DFT results

compound  space group  functional  result
Zr3MoN4  Pmm2  vdW-DF-C09  cell volume V (Z = 1) 90.72 Å³; volume per atom 11.34 Å³
ZrIr5Te2  No. 139  DFT (PBE)  cell volume V 338.1 Å³; number of atoms in the cell 16
NiFe  C2/c  DFT (PBEsol)  cell volume V 172.9 Å³; number of formula units Z 8
ScVMoO7  No. 2  r2SCAN+rVV10  cell volume V 295.0 Å³; number of formula units Z 2
Fe2Pt2Ni  No. 107  PET-OMat-S (machine-learned potential)  cell volume V 132.8 Å³; number of atoms in the cell 10
LuHf2Zr  No. 25  DFT (PBE)  cell volume V (Z = 1) 95.26 Å³
AuCu6Ge  No. 187  DFT (PBEsol)  cell volume V (8 atoms) 100.3 Å³; volume per atom 12.54 Å³
LuReB2  No. 62  r2SCAN meta-GGA  cell volume V 193.1 Å³; number of formula units Z 4
Ti2TcCu  No. 225  r2SCAN+rVV10  cell volume V 230.1 Å³; number of atoms in the cell 16
CoPdFe  No. 44  DFT (PBEsol)  cell volume V 73.75 Å³; number of atoms in the cell 6; volume per atom 12.29 Å³
tetragonal U3Si  -  BEEF-vdW  cell volume V (Z = 4) 310.6 Å³
In3AsS3  No. 8  r2SCAN+rVV10  cell volume V 382.8 Å³; number of formula units Z 2
ordered Cd0.4Zn0.6Te0.1S0.3Se0.6  No. 6  Stillinger-Weber (force field)  cell volume V 487.9 Å³; number of atoms in the cell 20; volume per atom 24.40 Å³
InAuZrCl6  No. 156  TM  cell volume V (9 atoms) 273.6 Å³
Ti6PdAs2  No. 189  r2SCAN+SOC  cell volume V 145.9 Å³; number of atoms in the cell 9
V7AlN2  No. 225  BLYP  cell volume V 504.0 Å³; number of atoms in the cell 40
InGa3P4  No. 160  MACE-MPA-0 (machine-learned potential)  cell volume V (hexagonal axes) 536.2 Å³; number of formula units Z 3
SiCN2  No. 31  DFT (PBEsol)  cell volume V 71.44 Å³; number of formula units Z 2
RuNiAl2  No. 123  DFT (PBEsol)  cell volume V 49.84 Å³; number of atoms in the cell 4
Y3Se2SF3  R32  r2SCAN+D3(BJ)  cell volume V (hexagonal axes) 474.8 Å³; number of formula units Z 3
VGeSb  No. 129  PET-OMat-S (machine-learned potential)  cell volume V 104.8 Å³; number of formula units Z 2
RhAuGe2  No. 31  DFT (PBE)  cell volume V 136.5 Å³; number of formula units Z 2
In2Al3As4Bi  I-4m2  r2SCAN meta-GGA  cell volume V (20 atoms) 534.0 Å³
Pt7Ag  Fm-3m  HSE06 hybrid DFT  cell volume V 489.3 Å³; number of formula units Z 4; volume per atom 15.29 Å³
Sm5Si3C  No. 193  r2SCAN meta-GGA  cell volume V 431.1 Å³; number of formula units Z 2; volume per atom 23.95 Å³
Mg2Cd2S2TeSe  Cmm2  PET-OMAD-S (machine-learned potential)  cell volume V 428.3 Å³; number of formula units Z 2
Na2PtC2  No. 164  r2SCAN+rVV10  cell volume V 88.65 Å³; number of atoms in the cell 5
LaYO3  No. 187  DFT-LDA  cell volume V (Z = 1) 98.62 Å³; volume per atom 19.73 Å³
Al2PAs  No. 156  r2SCANh  cell volume V 86.12 Å³; number of formula units Z 1
Sr(N3)2  No. 70  DFT-LDA  cell volume V 771.7 Å³; number of formula units Z 8
Bi  No. 194  DFT (PBE)  cell volume V (2 atoms) 63.11 Å³; volume per atom 31.56 Å³
ordered Hf0.25Zr0.75SSe  No. 156  rev-vdW-DF2  cell volume V (12 atoms) 284.1 Å³